Computed values

Calculations on an oxygen vacancy in In4Sc2O9 (space group P-3c1) (12g (0.04, 0.36, 0.92)) with HSE06 (remark: further charges may be stable) yield an ε(2+/1+) − E_v of 2.75 eV, an E_c − ε(2+/1+) of 1.26 eV, an ε(1+/0) − E_v of 2.81 eV and an E_c − ε(1+/0) of 1.20 eV. With r2SCAN, we obtain for InZnCu2S4 (space group I-42m) a ρλ product along the least favorable axis of 25.5 ×10⁻¹⁶ Ω m².